Simulation summary

Q: What does PBEsol give for monoclinic Mg2ZnO3 (Cc) (-2.4% biaxial strain in the (001) plane)?
A: The lowest zone-center optical phonon frequency (negative if imaginary) is 104.5 cm^-1, the average high-frequency dielectric constant is 3.527 and the polarization-averaged long-wavelength refractive index is 1.878.

Q: What does HSE06 give for rhombohedral InAl3Sb2As2 (R3m) (-1.5% biaxial strain in the (0001) plane)?
A: The mean atomic volume is 26.7 Å^3/atom.

Q: What does r2SCAN give for monoclinic Pd2Au3Sn2 (C2/m)?
A: The single-crystal elastic constant C11 is 213 GPa, the single-crystal elastic constant C12 is 103 GPa, the single-crystal elastic constant C13 is 108 GPa, the single-crystal elastic constant C22 is 126 GPa, the single-crystal elastic constant C23 is 112 GPa and the single-crystal elastic constant C33 is 134 GPa.

Q: What does LAK give for trigonal Ta3Nb4CN6 (P3m1)?
A: The electronic DOS in a window of about ±0.4 eV centered on the Fermi energy is 0.241 states/eV per atom.